hexagonal CaPd7 (P63/mmc) by DFT (r2SCAN) => cell volume V 252.8 Å³, number of formula units Z 2
Rb2Pd3HfS6 (Fmmm) by DFT (r2SCAN) => cell volume V (96 atoms) 2357 Å³, volume per atom 24.55 Å³
Ga5As4Sb (Cm) by MACE-MPA-0 (machine-learned potential) => cell volume V 495.9 Å³, number of formula units Z 2
triclinic MnRuO3(SO4) (P-1) by HSE06+D3 => cell volume V (Z = 2) 278.0 Å³
rhombohedral TlSbO3 (R-3) by MACE-MPA-0 (machine-learned potential) (remark: doubtful: it relaxed to a cell whose proportions differ from the given one's by over 8%) => cell volume V (hexagonal axes, 30 atoms) 604.3 Å³
tetragonal BaCuGaP2 (I-4m2) by DFT (PBEsol) => cell volume V (10 atoms) 198.7 Å³, volume per atom 19.87 Å³
orthorhombic Sr2ZnNi3Si4N2 (C222) by DFT (PBEsol) => cell volume V 354.7 Å³, number of atoms in the cell 24
cubic ZrSiO4 (zirconium(IV) silicate) (F-43m) by optB86b-vdW => cell volume V (Z = 4) 567.1 Å³, volume per atom 23.63 Å³
trigonal Pt7Ge2Si2 (P3m1) by DFT (PBEsol) => cell volume V 176.2 Å³, number of atoms in the cell 11, volume per atom 16.02 Å³
cubic Ni2HfGa (Fm-3m) by PET-OMat (a learned potential that was trained on PBE), at its own relaxed structure and not DFT's => cell volume V 223.0 Å³, number of formula units Z 4
orthorhombic Hf2V2SiGe (Cmcm) by MACE-MPA-0 (machine-learned potential) => cell volume V (24 atoms) 390.8 Å³, volume per atom 16.28 Å³
rhombohedral LaAlP2O6 (R-3m) by DFT (r2SCAN) => cell volume V (hexagonal axes) 345.9 Å³, number of atoms in the cell 30
cubic TaNi7 (Fm-3m) by DFT (PBEsol) => cell volume V (32 atoms) 358.8 Å³
trigonal Li3ScO3 (P-31m) by DFT (r2SCAN) => cell volume V (Z = 2) 133.3 Å³, volume per atom 9.520 Å³
Ta3Nb6Rh (P21/m) by DFT (r2SCAN) => cell volume V (20 atoms) 350.8 Å³
hexagonal SrCuSb (P-6m2) by TM => cell volume V (3 atoms) 76.65 Å³